Simulation summary

Within DFT-r2SCAN, CuV$_2$Te$_4$ [Pm] is found to have an E$_{hull}$ of 40 meV per atom, an atomization energy per atom of 3.62 eV atom⁻¹, a D(E$_F$) of 0.44 per eV per atom, an unrenormalised electronic heat capacity coefficient of 7.21 mJ/(mol K²), a ρ$_{calc}$ of 6.40 g/cm3 and a formation energy per atom including spin-orbit coupling of -0.424 eV atom⁻¹.
Within DFT-r2SCAN, W2Cr [I4/mmm] is found to have an E$_{hull}$ of 146 meV per atom, an atomization energy per atom of 6.33 eV atom⁻¹, a D(E$_F$) of 0.47 per eV per atom, an unrenormalised electronic heat capacity coefficient of 3.30 mJ/(mol K²), a ρ$_{calc}$ of 16.05 g/cm3 and a formation energy per atom including spin-orbit coupling of 0.153 eV atom⁻¹.
Li$_2$CaYF$_8$ [I$\bar{4}$] was studied in DFT-r2SCAN, where its E$_{hull}$ equals 79 meV per atom, its atomization energy per atom equals 4.91 eV atom⁻¹, its D(E$_F$) equals 0.86 per eV per atom, its unrenormalised electronic heat capacity coefficient equals 24.2 mJ/(mol K²) and its ρ$_{calc}$ equals 3.36 g/cm3.
Within DFT-r2SCAN, BaTl$_3$ [Cmcm] is found to have an E$_{hull}$ of 4 meV per atom, an atomization energy per atom of 2.46 eV atom⁻¹, a D(E$_F$) of 0.55 per eV per atom, an unrenormalised electronic heat capacity coefficient of 5.16 mJ/(mol K²), a ρ$_{calc}$ of 9.44 g/cm3 and a formation energy per atom including spin-orbit coupling of -0.440 eV atom⁻¹.
BaSr$_2$Al$_2$Sb$_4$ [C2/m] was studied in r2SCAN+rVV10, where its E$_{hull}$ equals 82 meV per atom, its atomization energy per atom equals 3.58 eV atom⁻¹, its D(E$_F$) equals 0.05 per eV per atom, its unrenormalised electronic heat capacity coefficient equals 1.08 mJ/(mol K²), its ρ$_{calc}$ equals 4.82 g/cm3 and its formation energy per atom including spin-orbit coupling equals -0.830 eV atom⁻¹.
Within r2SCAN+rVV10, TiSeS [P6$_3$mc] is found to have an E$_{hull}$ of 8 meV per atom, an atomization energy per atom of 4.97 eV atom⁻¹, a D(E$_F$) of 0.13 per eV per atom, an unrenormalised electronic heat capacity coefficient of 0.90 mJ/(mol K²) and a ρ$_{calc}$ of 4.16 g/cm3.
Within DFT-r2SCAN, NiRhAu$_2$ [P4mm] is found to have an E$_{hull}$ of 66 meV per atom, an atomization energy per atom of 4.17 eV atom⁻¹, a D(E$_F$) of 0.62 per eV per atom, an unrenormalised electronic heat capacity coefficient of 5.80 mJ/(mol K²), a ρ$_{calc}$ of 15.4 g/cm3 and a formation energy per atom including spin-orbit coupling of 0.056 eV atom⁻¹.
Mg$_2$TiRh$_5$B$_2$ [P4/mbm] was studied in DFT-r2SCAN, where its E$_{hull}$ equals 2 meV per atom, its atomization energy per atom equals 5.46 eV atom⁻¹, its D(E$_F$) equals 0.23 per eV per atom, its unrenormalised electronic heat capacity coefficient equals 5.4 mJ/(mol K²) and its ρ$_{calc}$ equals 8.12 g/cm3.
Within DFT-r2SCAN, Sr$_5$Zn$_2$Sn [I4/mcm] is found to have an E$_{hull}$ of 19 meV per atom, an atomization energy per atom of 2.26 eV atom⁻¹, a D(E$_F$) of 0.74 per eV per atom, an unrenormalised electronic heat capacity coefficient of 14.00 mJ/(mol K²), a ρ$_{calc}$ of 3.95 g/cm3 and a formation energy per atom including spin-orbit coupling of -0.364 eV atom⁻¹.
Within DFT-r2SCAN, LiNb2O4 [Pnnm] is found to have an E$_{hull}$ of 103 meV per atom, an atomization energy per atom of 6.27 eV atom⁻¹, a D(E$_F$) of 0.46 per eV per atom, an unrenormalised electronic heat capacity coefficient of 7.56 mJ/(mol K²) and a ρ$_{calc}$ of 5.44 g/cm3.
Within DFT-r2SCAN, Zr6GaSn [Pm-3] is found to have an E$_{hull}$ of 66 meV per atom, an atomization energy per atom of 5.38 eV atom⁻¹, a D(E$_F$) of 0.89 per eV per atom, an unrenormalised electronic heat capacity coefficient of 16.72 mJ/(mol K²), a ρ$_{calc}$ of 7.07 g/cm3 and a formation energy per atom including spin-orbit coupling of -0.353 eV atom⁻¹.
Within DFT-r2SCAN, Ni$_3$SiS$_4$ [C2] is found to have an E$_{hull}$ of 75 meV per atom, an atomization energy per atom of 4.30 eV atom⁻¹, a D(E$_F$) of 0.21 per eV per atom, an unrenormalised electronic heat capacity coefficient of 3.92 mJ/(mol K²) and a ρ$_{calc}$ of 4.14 g/cm3.
Within r2SCAN+rVV10, Ba$_6$IrO [P$\bar{3}$1m] is found to have an E$_{hull}$ of 102 meV per atom, an atomization energy per atom of 3.71 eV atom⁻¹, a D(E$_F$) of 0.78 per eV per atom, an unrenormalised electronic heat capacity coefficient of 14.72 mJ/(mol K²), a ρ$_{calc}$ of 4.54 g/cm3 and a formation energy per atom including spin-orbit coupling of -0.714 eV atom⁻¹.
ordered W$_{0.5}$Mo$_{0.5}$Te$_2$ [Cm] was studied in r2SCAN+rVV10, where its E$_{hull}$ equals 9 meV per atom, its atomization energy per atom equals 4.27 eV atom⁻¹, its D(E$_F$) equals 0.18 per eV per atom, its unrenormalised electronic heat capacity coefficient equals 1.29 mJ/(mol K²), its ρ$_{calc}$ equals 8.31 g/cm3 and its formation energy per atom including spin-orbit coupling equals -0.191 eV atom⁻¹.
Within DFT-r2SCAN, Eu$_3$GdAl$_8$ [R3m] is found to have an E$_{hull}$ of 6 meV per atom, an atomization energy per atom of 3.74 eV atom⁻¹, a D(E$_F$) of 0.59 per eV per atom, an unrenormalised electronic heat capacity coefficient of 16.7 mJ/(mol K²) and a ρ$_{calc}$ of 5.38 g/cm3.
Within DFT-r2SCAN, Pt$_6$Zn$_8$Ga [R$\bar{3}$] is found to have an E$_{hull}$ of 85 meV per atom, an atomization energy per atom of 3.74 eV atom⁻¹, a D(E$_F$) of 0.36 per eV per atom, an unrenormalised electronic heat capacity coefficient of 12.8 mJ/(mol K²), a ρ$_{calc}$ of 12.14 g/cm3 and a formation energy per atom including spin-orbit coupling of -0.464 eV atom⁻¹.
Within DFT-r2SCAN, Ti$_3$Pt$_3$Al$_2$ [P6$_3$/mcm] is found to have an E$_{hull}$ of 31 meV per atom, an atomization energy per atom of 5.75 eV atom⁻¹, a D(E$_F$) of 0.48 per eV per atom, an unrenormalised electronic heat capacity coefficient of 9.04 mJ/(mol K²), a ρ$_{calc}$ of 10.29 g/cm3 and a formation energy per atom including spin-orbit coupling of -0.962 eV atom⁻¹.
Ta$_2$Cr$_3$Ga [R$\bar{3}$m] was studied in DFT-r2SCAN, where its E$_{hull}$ equals 88 meV per atom, its atomization energy per atom equals 4.93 eV atom⁻¹, its D(E$_F$) equals 0.61 per eV per atom, its unrenormalised electronic heat capacity coefficient equals 8.64 mJ/(mol K²), its ρ$_{calc}$ equals 11.69 g/cm3 and its formation energy per atom including spin-orbit coupling equals -0.070 eV atom⁻¹.
Mg$_5$Au$_4$ [P6$_3$/mcm] was studied in DFT-r2SCAN, where its E$_{hull}$ equals 40 meV per atom, its atomization energy per atom equals 3.01 eV atom⁻¹, its D(E$_F$) equals 0.26 per eV per atom, its unrenormalised electronic heat capacity coefficient equals 5.40 mJ/(mol K²), its ρ$_{calc}$ equals 9.21 g/cm3 and its formation energy per atom including spin-orbit coupling equals -0.548 eV atom⁻¹.
BaIrZnGa$_2$ [P4/mmm] was studied in DFT-r2SCAN, where its E$_{hull}$ equals 0.0 meV per atom, its atomization energy per atom equals 3.82 eV atom⁻¹, its D(E$_F$) equals 0.61 per eV per atom, its unrenormalised electronic heat capacity coefficient equals 7.15 mJ/(mol K²), its ρ$_{calc}$ equals 7.78 g/cm3 and its formation energy per atom including spin-orbit coupling equals -0.553 eV atom⁻¹.
Within DFT-r2SCAN, YNi2Al [R-3m] is found to have an E$_{hull}$ of 22 meV per atom, an atomization energy per atom of 4.80 eV atom⁻¹, a D(E$_F$) of 0.61 per eV per atom, an unrenormalised electronic heat capacity coefficient of 5.72 mJ/(mol K²) and a ρ$_{calc}$ of 5.80 g/cm3.
Within DFT-r2SCAN, YSc$_2$MgPt$_2$ [P$\bar{3}$m1] is found to have an E$_{hull}$ of 60 meV per atom, an atomization energy per atom of 5.18 eV atom⁻¹, a D(E$_F$) of 0.66 per eV per atom, an unrenormalised electronic heat capacity coefficient of 9.42 mJ/(mol K²), a ρ$_{calc}$ of 8.03 g/cm3 and a formation energy per atom including spin-orbit coupling of -0.961 eV atom⁻¹.
ordered Ba$_{0.2}$Sr$_{0.8}$FeO$_3$ [P4/mmm] was studied in r2SCAN+U, where its E$_{hull}$ equals 11 meV per atom, its D(E$_F$) equals 0.11 per eV per atom, its unrenormalised electronic heat capacity coefficient equals 1.35 mJ/(mol K²) and its ρ$_{calc}$ equals 5.76 g/cm3.
MnNi$_6$Rh [P4/mmm] was studied in DFT-r2SCAN, where its E$_{hull}$ equals 23 meV per atom, its atomization energy per atom equals 4.66 eV atom⁻¹, its D(E$_F$) equals 0.96 per eV per atom, its unrenormalised electronic heat capacity coefficient equals 18.16 mJ/(mol K²) and its ρ$_{calc}$ equals 9.27 g/cm3.
YbPdSn [P$\bar{6}$2m] was studied in DFT-r2SCAN, where its E$_{hull}$ equals 19 meV per atom, its atomization energy per atom equals 4.00 eV atom⁻¹, its D(E$_F$) equals 1.07 per eV per atom, its unrenormalised electronic heat capacity coefficient equals 7.59 mJ/(mol K²), its ρ$_{calc}$ equals 10.19 g/cm3 and its formation energy per atom including spin-orbit coupling equals -0.891 eV atom⁻¹.
Ca₆Pd₂AuN [P2₁/c] was studied in DFT-r2SCAN, where its E$_{hull}$ equals 81 meV per atom, its atomization energy per atom equals 3.56 eV atom⁻¹, its D(E$_F$) equals 0.44 per eV per atom, its unrenormalised electronic heat capacity coefficient equals 10.5 mJ/(mol K²), its ρ$_{calc}$ equals 4.42 g/cm3 and its formation energy per atom including spin-orbit coupling equals -0.670 eV atom⁻¹.
FeNiRhPd [Pmmm] was studied in DFT-r2SCAN, where its E$_{hull}$ equals 34 meV per atom, its atomization energy per atom equals 4.83 eV atom⁻¹, its D(E$_F$) equals 0.48 per eV per atom, its unrenormalised electronic heat capacity coefficient equals 4.52 mJ/(mol K²) and its ρ$_{calc}$ equals 10.3 g/cm3.
Ag$_2$RhIn [P4/mmm] was studied in DFT-r2SCAN, where its E$_{hull}$ equals 108 meV per atom, its atomization energy per atom equals 3.54 eV atom⁻¹, its D(E$_F$) equals 0.22 per eV per atom, its unrenormalised electronic heat capacity coefficient equals 2.12 mJ/(mol K²) and its ρ$_{calc}$ equals 10.65 g/cm3.
Within DFT-r2SCAN, Hf3CrB7 [Cmcm] is found to have an E$_{hull}$ of 53 meV per atom, an atomization energy per atom of 6.89 eV atom⁻¹, a D(E$_F$) of 0.15 per eV per atom, an unrenormalised electronic heat capacity coefficient of 4.0 mJ/(mol K²), a ρ$_{calc}$ of 10.22 g/cm3 and a formation energy per atom including spin-orbit coupling of -0.899 eV atom⁻¹.
Cu$_3$Ag [P4/nmm] was studied in DFT-r2SCAN, where its E$_{hull}$ equals 57 meV per atom, its atomization energy per atom equals 3.58 eV atom⁻¹, its D(E$_F$) equals 0.29 per eV per atom, its unrenormalised electronic heat capacity coefficient equals 2.72 mJ/(mol K²) and its ρ$_{calc}$ equals 9.59 g/cm3.
Within DFT-r2SCAN, Ca$_3$InH$_2$ [Cmcm] is found to have an E$_{hull}$ of 5 meV per atom, an atomization energy per atom of 2.78 eV atom⁻¹, a D(E$_F$) of 0.38 per eV per atom, an unrenormalised electronic heat capacity coefficient of 5.40 mJ/(mol K²) and a ρ$_{calc}$ of 2.88 g/cm3.
CaCuAg [P2$_1$/c] was studied in DFT-r2SCAN, where its E$_{hull}$ equals 49 meV per atom, its atomization energy per atom equals 3.12 eV atom⁻¹, its D(E$_F$) equals 0.43 per eV per atom, its unrenormalised electronic heat capacity coefficient equals 3.06 mJ/(mol K²) and its ρ$_{calc}$ equals 5.71 g/cm3.